{"compound": "W(110)–zircon-structured HfSiO4(101) interface", "method": "r2SCAN+rVV10", "remark": "this method failed a lab check: a work of adhesion's change between two substrates", "work of separation W_sep [J/m^2]": 1.76, "work of adhesion (limited to the metal's work of cohesion) [J/m^2]": 1.76, "contact angle [°]": 123}
{"compound": "KCl(100) [Fm-3m]/KInTe2(211) [I4/mcm] stack", "method": "r2SCAN+rVV10", "work of separation W_sep [J/m^2]": 0.228, "d_min (film–substrate) [Å]": 2.71, "interface dipole (ID) [eV]": -0.500}
{"compound": "I-42m Zr3GeO8(001) on C2/c BiVO4(010)", "method": "r2SCAN+rVV10", "work of separation W_sep [J/m^2]": 2.11, "d_min (film–substrate) [Å]": 2.21, "interface dipole (ID) [eV]": -0.15}
{"compound": "PtIn2(111) [Fm-3m]/GaSe(0001) [P63/mmc] stack", "method": "r2SCAN+rVV10", "remark": "this method failed a lab check: work of separation", "work of separation W_sep [J/m^2]": 0.32}
{"compound": "K(110) [Im-3m]/TiC(100) [Fm-3m] stack", "method": "r2SCAN+rVV10", "work of separation W_sep [J/m^2]": 0.870, "d_min (film–substrate) [Å]": 2.90, "ΔΦ (K relative to TiC) [eV]": -2.14}
{"compound": "ScNiSb(110) [F-43m]/PbZrO3(100) [Pbam] stack, coincidence cell 2", "method": "r2SCAN+rVV10", "work of separation W_sep [J/m^2]": 0.811, "d_min (film–substrate) [Å]": 2.01, "interface dipole (ID) [eV]": 0.309}
{"compound": "ScSe(100) [Fm-3m]/TiP2S6(100) [Fdd2] stack", "method": "r2SCAN+rVV10", "remark": "this method failed a lab check: work of separation", "work of separation W_sep [J/m^2]": 1.02}
{"compound": "R3m InGaZnO4(11-20) on R-3 ZnPdF6(01-12)", "method": "r2SCAN+rVV10", "work of separation W_sep [J/m^2]": 0.767, "d_min (film–substrate) [Å]": 1.84, "interface dipole (ID) [eV]": -1.36}